potassium tantalate (KTaO3) (space group Pm-3m) by PET-OMAD-S (machine-learned potential) → unit cell volume (Z = 1) 63.29 Å³
InNb3N4 (space group Pm-3m) by DFT (PBEsol) → conventional cell volume (8 atoms) 88.64 Å³
vanadyl molybdate (VMoO5) (space group P4/n) by r2SCAN+U+rVV10 → unit cell volume (Z = 2) 177.2 Å³
TiAl2 (space group I4/mmm) by DFT (PBEsol) → volume of the unit cell (Z = 2) 95.28 Å³
BaZn(CO3)2 (space group I-42d) by r2SCAN meta-GGA → conventional cell volume 596.0 Å³, number of formula units Z 4, volume per atom 14.90 Å³
MoPt2-type WPt2 by DFT (PBEsol) → unit cell volume (Z = 2) 89.79 Å³
BeZnSi2P4 (space group I-4) by LAK → unit-cell volume (Z = 2) 290.7 Å³
K2Sc6Se6S3 (space group P-31m) by r2SCAN meta-GGA → volume of the unit cell (Z = 1) 410.9 Å³
MnSb2Se5 (space group P2_1/m) by r2SCAN+rVV10 → cell volume 423.0 Å³, number of formula units Z 2
Pd2AuIn (space group P4/mmm) by r2SCAN meta-GGA → cell volume V (Z = 1) 66.45 Å³
Pt3Mg7 (space group Im-3m) by r2SCAN meta-GGA → conventional cell volume 784.6 Å³, number of formula units Z 4
TiMo (space group Pm-3m) by DFT (PBEsol) → unit cell volume (Z = 1) 30.55 Å³, volume per atom 15.27 Å³